Simulation summary

When RbPaSe₃ (#221) is calculated with r2SCAN+rVV10, the unit-cell volume (Z = 1) is 163.8 Å³.
We ran r2SCAN on LiGeSe₂ (#2) and found that its unit cell volume is 571.0 Å³ and its number of atoms in the cell is 24.
When In3TeS2 (P-3m1) is calculated with r2SCAN+D3(BJ), the unit-cell volume is 300.0 Å³ and the number of atoms in the cell is 12.
We ran PBE on cubic mercury telluride (#216) and found that its volume of the conventional unit cell (Z = 4) is 293.8 Å³.
When Zn₆AlGa₃O₁₂ (#6) is calculated with LDA, the unit cell volume is 236.3 Å³ and the number of formula units Z is 1.
When In₄As₂PSb (#82) is calculated with r2SCAN, the unit-cell volume is 469.3 Å³ and the number of formula units Z is 2.
When Hf₂ZrS₄Se₂ (#12) is calculated with PBE+D3(BJ), the conventional cell volume (Z = 2) is 407.3 Å³.
When K2Lu3O(PO4)3 (P63/m) is calculated with r2SCAN, the cell volume is 526.3 Å³, the number of atoms in the cell is 42 and the volume per atom is 12.53 Å³.